{"formula": "Ba3Ag2Ge3", "sg": "Cmcm", "xc": "r2SCAN", "unscreened plasma frequency [eV]": 1.96, "r.m.s. Fermi speed [×10⁵ m/s]": 2.72, "figure of merit ρ0λ [×10⁻¹⁶ Ω m²]": 39.5, "minimum unscreened plasma frequency [eV]": 1.41, "plasma frequency along the direction where it is highest [eV]": 2.73, "ρλ product along the best axis [×10⁻¹⁶ Ω m²]": 23.2}
{"formula": "triclinic SrHgAs2O7", "sg": "P-1", "xc": "r2SCAN", "number of 2p electrons per oxygen atom in filled states": 5.0, "occupied O 2p band center relative to the valence band maximum [eV]": -2.62}
{"formula": "trigonal Ti6P", "sg": "P-31m", "xc": "HSE06", "theoretical bandgap energy [eV]": 0.00}
{"formula": "orthorhombic Pd3Se2", "sg": "Cmcm", "xc": "r2SCAN", "elastic constant C44 [GPa]": 30.7, "elastic constant C55 [GPa]": 28.6, "elastic constant C66 [GPa]": 26.5}
{"formula": "Sr2Ir4GaSi3", "sg": "P-4m2", "xc": "r2SCAN", "spectral reflectance R(λ) at 450 nm [%]": 49, "spectral reflectance R(λ) at 550 nm [%]": 50, "spectral reflectance R(λ) at 633 nm [%]": 56, "spectral reflectance R(λ) at 650 nm [%]": 56}
{"formula": "monoclinic TiVN", "sg": "P21/c", "xc": "r2SCAN", "number of 3d electrons per titanium atom in filled states": 2.8, "occupied Ti 3d band center relative to the Fermi level [eV]": -2.07, "number of 3d electrons per vanadium atom in filled states": 3.7, "occupied V 3d band center relative to the Fermi level [eV]": -2.05, "number of 2p electrons per nitrogen atom in filled states": 4.1, "occupied N 2p band center relative to the Fermi level [eV]": -5.61}
{"formula": "Sc3PbC", "sg": "Pm-3m", "xc": "r²SCAN+rVV10", "G-modulus [GPa]": 86, "Young modulus [GPa]": 203}
{"formula": "triclinic Cu3Mn(SeO3)4", "sg": "P-1", "xc": "r²SCAN+U", "minimum Se–O interatomic distance [angstrom]": 1.70, "minimum Cu–O interatomic distance [angstrom]": 1.91, "minimum Mn–O interatomic distance [angstrom]": 2.04}
{"formula": "Ca8Ir2Ag", "sg": "Cm", "xc": "r2SCAN", "unscreened plasma frequency [eV]": 2.16, "r.m.s. Fermi speed [×10⁵ m/s]": 3.28, "figure of merit ρ0λ [×10⁻¹⁶ Ω m²]": 37.1, "minimum unscreened plasma frequency [eV]": 1.98, "plasma frequency along the direction where it is highest [eV]": 2.46, "ρλ product along the best axis [×10⁻¹⁶ Ω m²]": 28.1}
{"formula": "Sc6AlSb2", "sg": "P-62m", "xc": "r2SCAN", "PDOS(EF) of scandium 3d orbitals per eV per atom of Sc": 0.78, "PDOS(EF) of aluminum 3p orbitals per eV per atom of Al": 0.14, "PDOS(EF) of antimony 5s orbitals per eV per atom of Sb": 0.002, "PDOS(EF) of antimony 5p orbitals per eV per atom of Sb": 0.056}
{"formula": "triclinic Li6MnV3(PO4)6", "sg": "P1", "xc": "r²SCAN+U", "E_above_hull [meV/atom]": 21, "crystal density [g/cm³]": 2.99}
{"formula": "scheelite CaWO4", "case": "lithium-for-calcium substitution", "xc": "r²SCAN with HSE06 band edges", "remark": "further charges may be stable", "emission linewidth at 300 K for electron capture by the 0 charge state [eV]": 0.64}
{"formula": "monoclinic La2Ir2In", "sg": "C2/c", "xc": "r2SCAN", "G-modulus [GPa]": 21, "Young modulus [GPa]": 58}
{"formula": "cubic CrAu3", "sg": "Pm-3m", "xc": "r2SCAN", "volume per atom [Å³ per atom]": 17.1}
{"formula": "Ni5ZnGa2", "sg": "I4/mmm", "xc": "r2SCAN", "bare Drude plasma energy [eV]": 5.01, "minimum principal-axis bare plasma energy ħω_p,min [eV]": 3.92, "energy of the lowest plasmon mode [eV]": 15.02, "localized surface plasmon resonance quality factor −ε1/ε2 at 633 nm": 0.39, "solar absorptance at zero transmittance [%]": 39, "visible light transmittance of a 10 nm film [%]": 31}
{"formula": "HfRhAgSn", "sg": "F-43m", "xc": "PBEsol", "volume per atom [Å³ per atom]": 17.5}
{"formula": "Sc3SnN", "sg": "Pm-3m", "xc": "the Boltzmann equation for a metal (r²SCAN, scaled by Ziman's formula, with PBEsol's spin-orbit correction)", "ρph(77 K) from Ziman's formula (r2SCAN, with any SOC correction) [μΩ-cm]": 3.55}
{"formula": "LaSb2O4I", "sg": "P4/mmm", "xc": "r²SCAN-L", "conduction-band effective mass [m_0]": 0.21}
{"formula": "WxMo1−xS2 (x = 0.738)", "sg": "P63/mmc", "case": "random solid solution", "xc": "r²SCAN+rVV10", "volume per atom [Å³ per atom]": 18.1}
{"formula": "YScCu2Sn2", "sg": "P3m1", "xc": "r2SCAN", "number of 4d electrons per yttrium atom in filled states": 2.3, "occupied Y 4d band center relative to the Fermi level [eV]": -2.61, "number of 3d electrons per scandium atom in filled states": 1.9, "occupied Sc 3d band center relative to the Fermi level [eV]": -2.20, "number of 3d electrons per copper atom in filled states": 9.7, "occupied Cu 3d band center relative to the Fermi level [eV]": -3.54}
{"formula": "tetragonal Ru2Co2Cu2AlGa", "sg": "P4mm", "xc": "r2SCAN", "remark": "doubtful", "E_form [eV atom⁻¹]": -0.02}
{"formula": "orthorhombic Zr2Ag4Zn3", "sg": "Fmmm", "xc": "r2SCAN", "theoretical bandgap energy [eV]": 0.00}
{"formula": "Bi2MoO6", "sg": "P42/mnm", "xc": "r2SCAN", "number of 2p electrons per oxygen atom in filled states": 4.9, "occupied O 2p band center relative to the valence band maximum [eV]": -3.29}
{"formula": "tetragonal Sr8Fe8O23", "sg": "I4/mmm", "xc": "r²SCAN+U", "unscreened plasma frequency [eV]": 1.77, "r.m.s. Fermi speed [×10⁵ m/s]": 4.52, "figure of merit ρ0λ [×10⁻¹⁶ Ω m²]": 76.1, "minimum unscreened plasma frequency [eV]": 1.43, "plasma frequency along the direction where it is highest [eV]": 2.30, "ρλ product along the best axis [×10⁻¹⁶ Ω m²]": 53.7}